Computed values

La₃Sn(110) surface (space group Pm3̄m), a half layer of La termination above LaSn by DFT-r2SCAN => surface energy 0.94 J/m^2
EuNiSi₂(001) surface (space group Cmcm), 4.0 Å slab by CHGNet 0.3.0 (machine-learned potential) (remark: not the ground state) => surface energy 0.83 J/m^2